DFT results

Q: What does r2SCAN+rVV10 give for In₅O₈Zn (F4̄3m, No. 216)?
A: The reflectance difference between polarizations at 555 nm is 0 points.